{"compound": "ZnNi15Si24", "space_group": "P3m1, no. 156", "system": "dilute Zn dopant", "method": "DFT-r2SCAN", "remark": "with the Zn on Si", "dopant heat of solution ΔH_sol [eV]": 0.43, "dopant solution enthalpy ΔH_sol at the solid solubility limit [eV]": 0.67, "solute misfit volume ΔV [Å³]": 2.6, "vacancy–solute binding energy Eb [eV]": 0.08}